Computed values

* Zn3MoN4 (space group P-43m, #215): HSE conventional cell volume 97.04 Å³, number of atoms in the cell 8
* MgBeO2 (space group Pmn21, #31): r²SCAN unit cell volume (Z = 4) 132.8 Å³
* Ge2ZrTiO6 (space group Amm2, #38): r²SCAN conventional cell volume 266.6 Å³, number of formula units Z 2, volume per atom 13.33 Å³
* sodium orthovanadate (Na3VO4) (space group P-43m, #215): LDA+U unit cell volume 112.6 Å³, number of formula units Z 1
* Ca5HgBi3 (space group P63/mcm): r2SCAN+rVV10 cell volume 540.0 Å³, number of formula units Z 2
* rubidium metaarsenite (RbAsO2) (space group Pbcm, #57): PBE+D3(BJ) conventional cell volume (16 atoms) 313.0 Å³, volume per atom 19.56 Å³
* Mg2ZrTiO6 (space group P4/mmm): r2SCAN+rVV10 volume of the unit cell (10 atoms) 122.6 Å³
* InBr (space group Cmcm): optB86b-vdW unit cell volume (8 atoms) 253.8 Å³